Simulation summary

Calculations on Br6Cd2Sr (R-3, #148) with vdW-DF3-opt2 yield a magnetic moment per formula unit of 0.00 μB.

Calculations on As3CV5 (P63/mcm, #193) with DFT-r2SCAN yield a magnetic moment per formula unit of 0.00 μB.

With DFT-r2SCAN, we obtain for InRbTe2 (I4/mcm, #140) a magnetic moment per formula unit of 0.00 μB.

With DFT-r2SCAN, we obtain for TiNb7B8S8 (P3m1) a magnetic moment per formula unit of 0.00 μB.